PBEsol gives YTlGeBr6 (P312) a unit-cell volume of 312.3 Å³ and a number of formula units Z of 1. r2SCAN gives ScTiVN3 (#44) a unit-cell volume (12 atoms) of 118.9 Å³ and a volume per atom of 9.910 Å³. WC gives SnGe3 (#115) a unit-cell volume of 103.0 Å³ and a number of formula units Z of 1. r2SCAN predicts that CuAsTe (#62) has a unit-cell volume of 296.7 Å³ and a number of formula units Z of 4.